Simulation summary

InGeSbSe4 [R3m] by rVV10 -> cell volume (hexagonal axes, Z = 3) 556.6 Å³
Mg3TlNiO6 [R-3c] by PBE+U -> volume of the unit cell (hexagonal axes) 744.5 Å³, number of atoms in the cell 66, volume per atom 11.28 Å³
FePdSbO5 [P-1] by r2SCAN+U+rVV10 -> unit cell volume 907.2 Å³, number of atoms in the cell 80
β-tin by r2SCAN+rVV10 -> unit cell volume (4 atoms) 108.6 Å³, volume per atom 27.14 Å³
Ru2Ag [P-6m2] by GGA-PBEsol -> unit-cell volume 86.58 Å³, number of formula units Z 2, volume per atom 14.43 Å³
3R-CuRhO2 by MACE-MPA-0+D3(BJ) (machine-learned potential) -> conventional cell volume (hexagonal axes, 12 atoms) 142.7 Å³
CaZn3Ga2 [C2/m] by r²SCAN -> unit cell volume 441.6 Å³, number of atoms in the cell 24
ZrTiPt2Si2 [Pmc21] by MACE-MPA-0 (machine-learned potential) -> unit cell volume 190.1 Å³, number of formula units Z 2, volume per atom 15.84 Å³